{"compound": "Y2PtGa", "space_group": "P4/mmm", "method": "r²SCAN", "energy above hull [meV/atom]": 108, "cohesive energy [eV/atom]": 5.14, "states at Fermi level [per eV per atom]": 0.46, "unenhanced Sommerfeld coefficient [mJ/(mol K²)]": 4.36, "density [g/cm³]": 8.39, "formation energy with spin-orbit coupling [eV/atom]": -0.934}